Computed values

Tl3BBr6 [Cmc21]
functional: r2SCAN+rVV10
formation energy relative to the convex hull: 58 meV atom⁻¹
cohesive energy E_c: 2.97 eV atom⁻¹
mass density: 5.42 g cm⁻³
formation energy with SOC: -0.699 eV atom⁻¹